Q: What does r²SCAN+rVV10 give for Sn5O6 (space group P21/c)?
A: The average second-order on-site IFC of Sn atoms is 241 N/m and the average second-order on-site IFC of O atoms is 197 N/m.

Q: What does r²SCAN+rVV10 give for BiNa3 (space group No. 225)?
A: The average second-order on-site IFC of Na atoms is 26 N/m and the average second-order on-site IFC of Bi atoms is 47 N/m.

Q: What does r²SCAN+rVV10 give for KRbS (space group No. 62)?
A: The average second-order on-site IFC of Rb atoms is 25 N/m, the average second-order on-site IFC of K atoms is 41 N/m and the average second-order on-site IFC of S atoms is 50 N/m.

Q: What does r2SCAN meta-GGA give for Al2BeSiN4 (space group No. 121)?
A: The average second-order on-site IFC of Be atoms is 169 N/m, the average second-order on-site IFC of Al atoms is 390 N/m, the average second-order on-site IFC of Si atoms is 549 N/m and the average second-order on-site IFC of N atoms is 380 N/m.

Task: estimate the r²SCAN+rVV10 result for P2TeO7 (space group No. 2).
Answer: average second-order on-site IFC of P atoms 987 N/m, average second-order on-site IFC of Te atoms 343 N/m and average second-order on-site IFC of O atoms 352 N/m

Task: estimate the r²SCAN+U result for VInBaF6 (space group No. 156).
Answer: average second-order on-site IFC of Ba atoms 68 N/m, average second-order on-site IFC of In atoms 37 N/m, average second-order on-site IFC of V atoms 402 N/m and average second-order on-site IFC of F atoms 87 N/m

Q: What does r²SCAN+rVV10 give for Rb2AgHg2Cl8 (space group C2/m)?
A: The average second-order on-site IFC of Rb atoms is 30 N/m, the average second-order on-site IFC of Ag atoms is 138 N/m, the average second-order on-site IFC of Hg atoms is 133 N/m and the average second-order on-site IFC of Cl atoms is 66 N/m.

Task: estimate the r2SCAN meta-GGA result for Cd2Ru(CN)6 (space group P-31m).
Answer: average second-order on-site IFC of Cd atoms 101 N/m, average second-order on-site IFC of Ru atoms 574 N/m, average second-order on-site IFC of C atoms 689 N/m and average second-order on-site IFC of N atoms 602 N/m

Task: estimate the r2SCAN meta-GGA result for SrP2 (space group No. 14).
Answer: average second-order on-site IFC of Sr atoms 64 N/m and average second-order on-site IFC of P atoms 142 N/m

Q: What does r²SCAN+U give for NiCa2TeO6 (space group No. 14)?
A: The average second-order on-site IFC of Ca atoms is 132 N/m, the average second-order on-site IFC of Ni atoms is 170 N/m, the average second-order on-site IFC of Te atoms is 758 N/m and the average second-order on-site IFC of O atoms is 209 N/m.

Q: What does r2SCAN meta-GGA give for PbYCuS3 (space group Pnma)?
A: The average second-order on-site IFC of Pb atoms is 37 N/m, the average second-order on-site IFC of Y atoms is 129 N/m, the average second-order on-site IFC of Cu atoms is 62 N/m and the average second-order on-site IFC of S atoms is 99 N/m.

Task: estimate the r2SCAN meta-GGA result for LiNaSiF6 (space group No. 149).
Answer: average second-order on-site IFC of Na atoms 52 N/m, average second-order on-site IFC of Li atoms 63 N/m, average second-order on-site IFC of Si atoms 649 N/m and average second-order on-site IFC of F atoms 186 N/m

Task: estimate the r2SCAN meta-GGA result for PtSiSb (space group P21/c).
Answer: average second-order on-site IFC of Pt atoms 227 N/m, average second-order on-site IFC of Si atoms 180 N/m and average second-order on-site IFC of Sb atoms 177 N/m

Q: What does r²SCAN+U give for Ce2O3 (space group P-3m1)?
A: The average second-order on-site IFC of Ce atoms is 195 N/m and the average second-order on-site IFC of O atoms is 116 N/m.

Q: What does r2SCAN meta-GGA give for VTi5C6 (space group No. 12)?
A: The average second-order on-site IFC of Ti atoms is 290 N/m, the average second-order on-site IFC of V atoms is 200 N/m and the average second-order on-site IFC of C atoms is 256 N/m.

Q: What does r²SCAN+U give for Mo2VCrO6 (space group No. 146)?
A: The average second-order on-site IFC of Cr atoms is 307 N/m, the average second-order on-site IFC of V atoms is 261 N/m, the average second-order on-site IFC of Mo atoms is 357 N/m and the average second-order on-site IFC of O atoms is 216 N/m.

Q: What does r²SCAN+rVV10 give for BiSe2 (space group No. 12)?
A: The average second-order on-site IFC of Bi atoms is 87 N/m and the average second-order on-site IFC of Se atoms is 95 N/m.

Task: estimate the r2SCAN meta-GGA result for Ru4ThP12 (space group No. 204).
Answer: average second-order on-site IFC of Th atoms 86 N/m, average second-order on-site IFC of Ru atoms 340 N/m and average second-order on-site IFC of P atoms 215 N/m

Task: estimate the r2SCAN meta-GGA result for MgO.
Answer: average second-order on-site IFC of Mg atoms 195 N/m and average second-order on-site IFC of O atoms 202 N/m

Task: estimate the r2SCAN meta-GGA result for Rb2CuCr4O14·2H2O (space group No. 2).
Answer: average second-order on-site IFC of Rb atoms 30 N/m, average second-order on-site IFC of Cu atoms 221 N/m, average second-order on-site IFC of Cr atoms 980 N/m, average second-order on-site IFC of O atoms 315 N/m and average second-order on-site IFC of H atoms 251 N/m

Task: estimate the r2SCAN meta-GGA result for Ga4SrO7 (space group No. 15).
Answer: average second-order on-site IFC of Sr atoms 115 N/m, average second-order on-site IFC of Ga atoms 381 N/m and average second-order on-site IFC of O atoms 253 N/m

Task: estimate the r²SCAN+rVV10 result for Ga2Ba4Te2S5 (space group No. 127).
Answer: average second-order on-site IFC of Ba atoms 69 N/m, average second-order on-site IFC of Ga atoms 157 N/m, average second-order on-site IFC of Te atoms 96 N/m and average second-order on-site IFC of S atoms 96 N/m

Q: What does r²SCAN+rVV10 give for Sr2BaS3 (space group No. 71)?
A: The average second-order on-site IFC of Ba atoms is 90 N/m, the average second-order on-site IFC of Sr atoms is 77 N/m and the average second-order on-site IFC of S atoms is 74 N/m.

Q: What does r²SCAN+U give for CrCaP2O7 (space group No. 2)?
A: The average second-order on-site IFC of Ca atoms is 111 N/m, the average second-order on-site IFC of Cr atoms is 206 N/m, the average second-order on-site IFC of P atoms is 1025 N/m and the average second-order on-site IFC of O atoms is 362 N/m.

Task: estimate the r2SCAN meta-GGA result for LaOS (space group No. 64).
Answer: average second-order on-site IFC of La atoms 182 N/m, average second-order on-site IFC of O atoms 125 N/m and average second-order on-site IFC of S atoms 125 N/m

Task: estimate the r2SCAN meta-GGA result for ε-ZnO2H2.
Answer: average second-order on-site IFC of Zn atoms 195 N/m, average second-order on-site IFC of O atoms 372 N/m and average second-order on-site IFC of H atoms 245 N/m

Q: What does r²SCAN+rVV10 give for GaLa5Se8 (space group No. 82)?
A: The average second-order on-site IFC of La atoms is 104 N/m, the average second-order on-site IFC of Ga atoms is 17 N/m and the average second-order on-site IFC of Se atoms is 82 N/m.

Task: estimate the r2SCAN meta-GGA result for Cu3(PO4)F3 (space group R3).
Answer: average second-order on-site IFC of Cu atoms 229 N/m, average second-order on-site IFC of P atoms 926 N/m, average second-order on-site IFC of O atoms 328 N/m and average second-order on-site IFC of F atoms 134 N/m

Q: What does r²SCAN+rVV10 give for In2CaSe4 (space group No. 66)?
A: The average second-order on-site IFC of Ca atoms is 40 N/m, the average second-order on-site IFC of In atoms is 142 N/m and the average second-order on-site IFC of Se atoms is 104 N/m.

Q: What does r2SCAN meta-GGA give for CoHfAs (space group No. 62)?
A: The average second-order on-site IFC of Hf atoms is 200 N/m, the average second-order on-site IFC of Co atoms is 137 N/m and the average second-order on-site IFC of As atoms is 232 N/m.

Q: What does r2SCAN meta-GGA give for Sn2Cr3Se8 (space group No. 12)?
A: The average second-order on-site IFC of Cr atoms is 146 N/m, the average second-order on-site IFC of Sn atoms is 117 N/m and the average second-order on-site IFC of Se atoms is 102 N/m.

Q: What does r2SCAN meta-GGA give for AgAsSeO6 (space group No. 149)?
A: The average second-order on-site IFC of Ag atoms is 47 N/m, the average second-order on-site IFC of As atoms is 563 N/m, the average second-order on-site IFC of Se atoms is 656 N/m and the average second-order on-site IFC of O atoms is 261 N/m.